DFT results

compound & space group & case & functional & remark & result \\
\hline
ordered Ga0.25Al0.75N & Pm, no. 6 & neutral vacancy on the Ga sublattice (VGa), Ga-rich & r2SCAN & - & formation energy before relaxation 8.00 eV; Δμ_tot 3 μB \\
Ba2AlSn2 & C2/m, no. 12 & neutral vacancy on the Al sublattice (VAl), Al-rich & r2SCAN & ends as Sn on Al's site beside a vacancy of Sn & formation energy before relaxation 1.00 eV \\
CeB2C2 & P4/mbm, no. 127 & neutral vacancy on the C sublattice (VC), C-rich & r2SCAN & - & formation energy before relaxation 4.00 eV; Δμ_tot 0.0 μB \\
CoSn-type FeSn & - & neutral vacancy on the Fe sublattice (VFe), Fe-rich & r2SCAN & - & formation energy before relaxation 0.80 eV; Δμ_tot -2.5 μB \\
Zn4TeSe3 & P-43m & neutral Se vacancy, Se-rich & r²SCAN+rVV10 & - & formation energy before relaxation 4.60 eV; Δμ_tot 0.0 μB \\
Co2CrGa & Fm-3m & neutral Ga vacancy, Ga-rich & r2SCAN & - & formation energy before relaxation 4.52 eV; Δμ_tot -3 μB \\
Ba2MnTe3 & Pnma, no. 62 & neutral vacancy on the Mn sublattice (VMn), Mn-rich & r²SCAN+rVV10 & - & formation energy before relaxation 2.90 eV; Δμ_tot 5 μB \\
Sr13Al6Si8O & C2/m, no. 12 & neutral vacancy on the Al sublattice (VAl), site 4i at 0.07 0 0.31, Al-rich & r2SCAN & ends as Si on Al's site beside a vacancy of Si & formation energy before relaxation 2.26 eV \\
NiAs-type RhBi & - & neutral vacancy on the Bi sublattice (VBi), Bi-rich & r2SCAN & - & formation energy before relaxation 2.74 eV \\
Heusler ScPt2In & - & neutral vacancy on the Pt sublattice (VPt), Pt-rich & r2SCAN & - & formation energy before relaxation 1.00 eV; Δμ_tot 0.0 μB \\
Zr4PSe5 & C2/m & neutral Zr vacancy, site 4i at 0.5 0 0.77, Zr-rich & r2SCAN & - & formation energy before relaxation 3.74 eV; Δμ_tot 0.0 μB \\